When Bi3Y6SbAs2 in C2/m is calculated with r²SCAN+rVV10, the volume is 28.5 Å^3/atom.
When Mg3Cs2SiAs4 in C222 is calculated with r²SCAN+rVV10, the electric field gradient V_zz at As is 17.5 ×10²¹ V/m², the η_Q(As) is 0.36, the magnitude of C_Q(As) is 132 MHz and the highest pure quadrupole resonance frequency of arsenic is 67.3 MHz.